r2SCAN+rVV10 run on RbZnSbTe3 [Cmcm] finished: energy above the convex hull = 0.0 meV/atom, cohesive energy E_c = 2.73 eV/atom, DOS at E_F = 0.03 per eV per atom, γ_band = 0.42 mJ/(mol K²), density = 5.44 g cm⁻³, formation energy per atom including spin-orbit coupling = -0.586 eV/atom
r²SCAN run on TiTa2W [Fm-3m] finished: energy above the convex hull = 41 meV/atom, cohesive energy E_c = 7.16 eV/atom, DOS at E_F = 1.10 per eV per atom, γ_band = 10.36 mJ/(mol K²), density = 14.41 g cm⁻³, formation energy per atom including spin-orbit coupling = -0.017 eV/atom
r²SCAN run on BaPdIn3 [Cmcm] finished: energy above the convex hull = 2 meV/atom, cohesive energy E_c = 3.30 eV/atom, DOS at E_F = 0.36 per eV per atom, γ_band = 4.25 mJ/(mol K²), density = 7.21 g cm⁻³
r²SCAN run on Y4Ni3Ir [Pmm2] finished: energy above the convex hull = 17 meV/atom, cohesive energy E_c = 5.20 eV/atom, DOS at E_F = 0.70 per eV per atom, γ_band = 13.28 mJ/(mol K²), density = 7.33 g cm⁻³, formation energy per atom including spin-orbit coupling = -0.503 eV/atom
r²SCAN run on Mg2ZrRh4Sn [P4/mmm] finished: energy above the convex hull = 0.0 meV/atom, cohesive energy E_c = 5.04 eV/atom, DOS at E_F = 0.26 per eV per atom, γ_band = 4.88 mJ/(mol K²), density = 8.81 g cm⁻³, formation energy per atom including spin-orbit coupling = -0.772 eV/atom
r²SCAN run on NiCu2Au4 [I4/mmm] finished: energy above the convex hull = 66 meV/atom, cohesive energy E_c = 3.71 eV/atom, DOS at E_F = 0.39 per eV per atom, γ_band = 6.37 mJ/(mol K²), density = 14.64 g cm⁻³, formation energy per atom including spin-orbit coupling = 0.014 eV/atom
r2SCAN+rVV10 run on CrTe2 [Cmce] finished: energy above the convex hull = 33 meV/atom, cohesive energy E_c = 3.27 eV/atom, DOS at E_F = 0.44 per eV per atom, γ_band = 3.12 mJ/(mol K²), density = 6.40 g cm⁻³, formation energy per atom including spin-orbit coupling = -0.353 eV/atom
r²SCAN run on MAB phase Mo2AlB2 finished: energy above the convex hull = 21 meV/atom, cohesive energy E_c = 5.93 eV/atom, DOS at E_F = 0.37 per eV per atom, γ_band = 4.40 mJ/(mol K²), density = 7.23 g cm⁻³
r²SCAN run on ordered Ta2.2Nb0.8B4 [Immm] finished: energy above the convex hull = 0.0 meV/atom, cohesive energy E_c = 7.61 eV/atom, DOS at E_F = 0.25 per eV per atom, γ_band = 4.20 mJ/(mol K²), density = 11.82 g cm⁻³, formation energy per atom including spin-orbit coupling = -0.841 eV/atom
r2SCAN+U run on Mn3O2F4 [C2] finished: energy above the convex hull = 49 meV/atom, DOS at E_F = 0.16 per eV per atom, γ_band = 3.42 mJ/(mol K²), density = 4.29 g cm⁻³
r2SCAN+rVV10 run on BiSn3Te6 [P21/m] finished: energy above the convex hull = 44 meV/atom, cohesive energy E_c = 3.00 eV/atom, DOS at E_F = 0.24 per eV per atom, γ_band = 5.6 mJ/(mol K²), density = 6.48 g cm⁻³, formation energy per atom including spin-orbit coupling = -0.177 eV/atom
r²SCAN run on YbFe4P12 [Im-3] finished: energy above the convex hull = 3 meV/atom, cohesive energy E_c = 4.12 eV/atom, DOS at E_F = 0.32 per eV per atom, γ_band = 12.9 mJ/(mol K²), density = 5.46 g cm⁻³, formation energy per atom including spin-orbit coupling = -0.515 eV/atom [measured: Sommerfeld coefficient 299 mJ/(mol K²) (approximate, from C/T upturn below about 8 K, specific heat)]
r²SCAN run on YCo2NiB [P4/mmm] finished: energy above the convex hull = 117 meV/atom, cohesive energy E_c = 5.15 eV/atom, DOS at E_F = 0.16 per eV per atom, γ_band = 1.85 mJ/(mol K²), density = 7.28 g cm⁻³
r²SCAN run on SrScPt [P4/nmm] finished: energy above the convex hull = 5 meV/atom, cohesive energy E_c = 4.73 eV/atom, DOS at E_F = 0.98 per eV per atom, γ_band = 6.96 mJ/(mol K²), density = 6.69 g cm⁻³, formation energy per atom including spin-orbit coupling = -0.887 eV/atom
r2SCAN+U run on Ba3FeO5 [Fmmm] finished: energy above the convex hull = 26 meV/atom, DOS at E_F = 0.28 per eV per atom, γ_band = 5.85 mJ/(mol K²), density = 5.84 g cm⁻³
r²SCAN run on ScFe4Ru [F-43m] finished: energy above the convex hull = 88 meV/atom, cohesive energy E_c = 4.93 eV/atom, DOS at E_F = 0.22 per eV per atom, γ_band = 3.06 mJ/(mol K²), density = 7.50 g cm⁻³
r²SCAN run on NiPdSi2 [Pmc21] finished: energy above the convex hull = 29 meV/atom, cohesive energy E_c = 5.00 eV/atom, DOS at E_F = 0.25 per eV per atom, γ_band = 2.36 mJ/(mol K²), density = 6.90 g cm⁻³
r²SCAN run on ScZr3Ni2 [Pmc21] finished: energy above the convex hull = 72 meV/atom, cohesive energy E_c = 5.33 eV/atom, DOS at E_F = 0.76 per eV per atom, γ_band = 10.74 mJ/(mol K²), density = 6.30 g cm⁻³
r²SCAN run on Dy3S4 [I-43d] finished: energy above the convex hull = 98 meV/atom, DOS at E_F = 0.60 per eV per atom, γ_band = 9.87 mJ/(mol K²), density = 7.19 g cm⁻³
r²SCAN run on Mg4Ni2In3 [C2/m] finished: energy above the convex hull = 25 meV/atom, cohesive energy E_c = 2.76 eV/atom, DOS at E_F = 0.29 per eV per atom, γ_band = 6.12 mJ/(mol K²), density = 5.41 g cm⁻³
r²SCAN run on Ba3Pt3Ga8 [Immm] finished: energy above the convex hull = 83 meV/atom, cohesive energy E_c = 3.93 eV/atom, DOS at E_F = 0.26 per eV per atom, γ_band = 8.5 mJ/(mol K²), density = 8.12 g cm⁻³, formation energy per atom including spin-orbit coupling = -0.637 eV/atom
r²SCAN run on Ag2AuF3 [C2/m] finished: energy above the convex hull = 78 meV/atom, cohesive energy E_c = 2.96 eV/atom, DOS at E_F = 0.23 per eV per atom, γ_band = 3.24 mJ/(mol K²), density = 8.48 g cm⁻³, formation energy per atom including spin-orbit coupling = -0.991 eV/atom
r²SCAN run on Hf2IrGa [P21/m] finished: energy above the convex hull = 4 meV/atom, cohesive energy E_c = 6.50 eV/atom, DOS at E_F = 0.37 per eV per atom, γ_band = 3.48 mJ/(mol K²), density = 13.85 g cm⁻³, formation energy per atom including spin-orbit coupling = -0.835 eV/atom
r²SCAN run on Sc4In5 [I4/mmm] finished: energy above the convex hull = 118 meV/atom, cohesive energy E_c = 3.53 eV/atom, DOS at E_F = 0.69 per eV per atom, γ_band = 14.67 mJ/(mol K²), density = 6.05 g cm⁻³